{"compound": "Te₂S", "space_group": "Fdd2", "method": "r2SCAN+rVV10", "cell volume [Å³]": 832.3, "number of formula units Z": 8, "volume per atom [Å³]": 34.68}
{"compound": "Ni₃Fe", "space_group": "R3̄m", "method": "MACE-MPA-0 (machine-learned potential)", "cell volume (hexagonal axes, 12 atoms) [Å³]": 134.1, "volume per atom [Å³]": 11.17}
{"compound": "RuGa₃", "space_group": "P4₂/mnm", "method": "r2SCAN meta-GGA", "cell volume (16 atoms) [Å³]": 280.8}
{"compound": "Zr₆Ti₄AgAu", "space_group": "I4/mmm", "method": "HISS", "cell volume (24 atoms) [Å³]": 487.6}
{"compound": "PdAu2Bi3", "space_group": "P63mc", "method": "r2SCAN meta-GGA", "cell volume [Å³]": 296.0, "number of formula units Z": 2}
{"compound": "ordered Hf₀.₂₅Zr₀.₇₅S₂", "space_group": "R3̄m", "method": "DFT-LDA", "cell volume (hexagonal axes) [Å³]": 777.6, "number of atoms in the cell": 36, "volume per atom [Å³]": 21.60}
{"compound": "KNaCdSiS2Se2", "space_group": "P1", "method": "r2SCAN meta-GGA", "cell volume [Å³]": 199.5, "number of atoms in the cell": 8, "volume per atom [Å³]": 24.94}
{"compound": "Sr4Te3S", "space_group": "Pm-3m", "method": "PET-OMat-S+D3(BJ) (machine-learned potential)", "cell volume [Å³]": 273.8, "number of atoms in the cell": 8, "volume per atom [Å³]": 34.23}